First-principles data

trigonal ordered CdSe0.5Te0.5 (P3m1) | PBE+D3(BJ) | unit-cell volume: 124.8 Å³ | number of atoms in the cell: 4
rhombohedral Sc3Y2N5 (R-3m) | PET-OMat-S (machine-learned potential) | unit-cell volume (hexagonal axes): 383.9 Å³ | number of formula units Z: 3
monoclinic ScBrI2 (C2/m) | HSE06+D3 | unit-cell volume (16 atoms): 583.8 Å³ | volume per atom: 36.49 Å³
monoclinic Cu2ZnSnS2Se2 (C2) | SevenNet-l3i5 (machine-learned potential) | unit-cell volume: 353.2 Å³ | number of formula units Z: 2
monoclinic BiCd(BF4)F6 (P2_1/c) | DFT-r2SCAN | unit-cell volume: 704.6 Å³ | number of atoms in the cell: 52
orthorhombic ordered BaLa3Te1.5S2.5 (Imm2) | DFT-PBEsol | unit-cell volume: 935.5 Å³ | number of atoms in the cell: 32
rhombohedral ScNaS2 (R-3m) | DFT-PBEsol | unit-cell volume (hexagonal axes): 235.9 Å³ | number of formula units Z: 3
tetragonal ordered In0.25Ga0.25Al0.5N (P-4m2) | DFT-r2SCAN | unit-cell volume (8 atoms): 94.49 Å³